DFT results

Gallium-site silicon in BaGa2Ge2O8 (space group P21/c) (site 4e at 0.07 0.69 0.06, in the growth that favours it most) was studied in r²SCAN with HSE06 band edges, where its ΔHf (EF = E_VBM + Eg/2) equals -0.78 eV.
Ac2KO5Ru (space group P4/mbm) was studied in DFT-r2SCAN, where its formation energy relative to the convex hull equals 17 meV/atom, its cohesion energy equals 5.74 eV/atom, its crystal density equals 7.25 g/cc and its formation energy per atom including spin-orbit coupling equals -2.580 eV/atom.
Within DFT-r2SCAN, B2GaMg2Pt5 (space group P4/mbm) is found to have an imaginary part of the interband dielectric function at 0.5 eV of 72, an imaginary part of the interband dielectric function at 0.75 eV of 53, an imaginary part of the interband dielectric function at 1 eV of 30, an imaginary part of the interband dielectric function at 1.25 eV of 21, an imaginary part of the interband dielectric function at 1.5 eV of 18 and an imaginary part of the interband dielectric function at 2 eV of 19.
HLiNd2O3 (space group Immm) was studied in DFT-r2SCAN, where its one-dimensional r.m.s. amplitude of vibration of lithium atoms at 0 K equals 0.082 Å, its one-dimensional r.m.s. amplitude of vibration of neodymium atoms at 0 K equals 0.031 Å, its one-dimensional r.m.s. amplitude of vibration of oxygen atoms at 0 K equals 0.058 Å and its one-dimensional r.m.s. amplitude of vibration of hydrogen atoms at 0 K equals 0.134 Å.
Measurements on KN3 (I4/mcm) find a size of the birefringence of 0.14 (at 589 nm, approximate value). tetragonal potassium azide was studied in revPBE (remark: of the electrons alone, at long wavelengths), where its refractive index equals 1.52 and its optical birefringence equals 0.209.
Ca4Co3Mg2Rh (space group C2) was studied in HISS, where its net spin moment equals 0.56 Bohr magnetons per atom.
LaRh5Si2 (space group Immm) was studied in DFT-r2SCAN (remark: metallic, and in good metals electrons carry most of the heat), where its B/G ratio equals 2.68, its longitudinal sound velocity equals 5.41 km s⁻¹, its transverse wave speed cT equals 2.70 km s⁻¹, its mean acoustic wave velocity equals 3.03 km s⁻¹, its characteristic Debye temperature Θ equals 357 K and its κph,min equals 0.94 W/mK.
O6SbSr2Yb (space group P21/c) was studied in DFT-HSE06, where its optical dielectric constant equals 3.61, its refractive index equals 1.90, its optical birefringence equals 0.009, its below-bandgap Fresnel reflectance equals 0.096 and its clamped-ion polarisability equals 15.3 Å³ per formula unit.
Within r²SCAN+U, BaF6MnSn (space group P3) is found to have an effective hole mass parallel to the ab plane of 29 m0 and a hole effective mass along c of 30 m0.
CGd5Ge3 (space group P63/mcm) was studied in DFT-r2SCAN, where its Ge-site Vzz equals 14.6 ×10²¹ V/m², its electric field gradient asymmetry η at the germanium nucleus equals 0.19, its abs(CQ) for Ge equals 69.4 MHz, its highest ν_NQR(Ge) equals 11.5 MHz, its C-site Vzz equals -0.94 ×10²¹ V/m² and its electric field gradient asymmetry η at the carbon nucleus equals 0.04.
NaNiIrF6 (space group P-31c) was studied in r²SCAN+U, where its formation energy relative to the convex hull equals 40 meV/atom, its crystal density equals 5.54 g/cc and its formation energy per atom including spin-orbit coupling equals -2.159 eV/atom.
Pt(111) (Fm-3m) on top of NbB2(10-11) (P6/mmm) was studied in r²SCAN+rVV10, where its separation work equals 3.78 J m-2, its shortest distance across the interface equals 2.08 Å and its contact potential equals 1.45 eV.